DFT results

In2SeS [Cm] | DFT-LDA | hole mass (harmonic mean over directions): 0.252 m_e
ThSe3 [P21/m] | r2SCAN+rVV10 | elastic constant (C44): 16.1 GPa | elastic constant (C55): 8.9 GPa | elastic constant (C66): 18.6 GPa | elastic constant (C15): 0.7 GPa | elastic constant (C25): 1.4 GPa | elastic constant (C35): 2.4 GPa
VNiPt [Pmmm] | r2SCAN meta-GGA | bulk modulus: 238 GPa
Zn<sub>2</sub>InTaN<sub>4</sub> [Pmn2<sub>1</sub>] | r2SCAN meta-GGA | refractive indices for light polarised (along a): 2.483 | refractive indices for light polarised (along b): 2.429 | refractive indices for light polarised (along c): 2.527
hafnium(IV) sulfide (HfS<sub>2</sub>) [R-3m], uniaxial [0001] strain of -1% | HSE06+D3 | calculated smallest direct gap: 2.948 eV | energy relative to the unstrained cell: 0.168 meV/atom | uniaxial stress, positive in tension: -0.237 GPa
YGa<sub>4</sub>ScN<sub>6</sub> [P3m1] | DFT-LDA | electron effective mass: 0.22 electron masses
zinc hydroxide fluoride (Zn(OH)F) [Pnma], p-type carriers | r2SCAN + SOC | Seebeck coefficient at 600 K (doping 1e+18 per cm³): 736 μV/K | Seebeck coefficient at 600 K (doping 1e+19 per cm³): 538 μV/K | Seebeck coefficient at 600 K (doping 1e+20 per cm³): 341 μV/K | Seebeck coefficient at 600 K (doping 1e+21 per cm³): 151 μV/K
ditantalum silicide (Ta<sub>2</sub>Si) [I4/mcm], (100) surface, Si termination above Ta | r2SCAN meta-GGA | work function: 4.55 eV
hexagonal InGaO<sub>3</sub>, geometry: r2SCAN | r2SCAN0 | calculated band gap: 4.39 eV; vs measured: InGaO3 (β-Ga2O3 type, C2/m): band gap = 3.3 eV (approximate)
NiCu<sub>3</sub>Al<sub>2</sub> [Cmmm] | r2SCAN meta-GGA | states at the Fermi level per eV per atom of its element (Ni 3d): 0.53 | states at the Fermi level per eV per atom of its element (Cu 3d): 0.11 | states at the Fermi level per eV per atom of its element (Al 3p): 0.36
Ge<sub>30</sub>Sb<sub>9</sub>Se<sub>31.7</sub>Te<sub>29.3</sub> glass | HSE06 hybrid DFT (remark: a learned potential made the glass) | calculated gap without tail states: 1.629 eV
CuNbF<sub>6</sub> [R-3] | HSE06 hybrid DFT | calculated least direct gap: 1.93 eV
Bi<sub>2</sub>SnF<sub>8</sub> [C2/m] | r2SCAN meta-GGA (remark: elastically unstable) | elastic constant (C46): 6.4 GPa
BaAg<sub>2</sub>P<sub>2</sub> [I4/mmm] | PET-OMAD-S (machine-learned potential) (remark: without LO-TO splitting) | highest zone-center phonon: 362 cm⁻¹
KLiZnS<sub>2</sub> [I-4m2] | r2SCAN meta-GGA | electron density of states mass: 0.29 m_e | effective density of conduction states at 300 K: 3.9e+18 per cm³ | distance to the next conduction band: 1.13 eV | hole mass: 1.5 m_e | hole density of states mass: 4.7 m_e | effective density of valence states at 300 K: 2.6e+20 per cm³
Rb2Cu2HfS4 [C222], -1.5% uniaxial strain along [001] | PET-MAD-S 1.6 (machine-learned potential) (remark: without LO-TO splitting) | highest zone-center phonon: 387 cm⁻¹